DFT results

formula; space group; theory; remark; net magnetic moment [μB per formula unit]
Cu3TeS3Br; R3m; r2SCAN+rVV10; -; 0.00
NiIn2O4; Imma; PBEsol; other calculations of this phase find no net moment; 1.99
half-Heusler BiPdLu; -; r2SCAN; -; 0.00
CaTe3; P-3m1; r2SCAN+rVV10; -; 0.00